Computed values

compound	space group	system	method	remark	result
sulphotsumoite (Bi3Te2S)	-	S self-interstitial (S(i))	a hydrogen-like model (on r2SCAN+rVV10's band mass)	a hydrogen-like estimate	defect's acceptor level by HSE06, above the valence-band top 0.00 eV; defect's deepest level by HSE06, from the nearer band edge 0.00 eV
SnP2O6	Pbca	F on O's site	the study of a defect in HSE06 (in r2SCAN+rVV10's lattice)	-	defect's acceptor level by HSE06, above the valence-band top 2.09 eV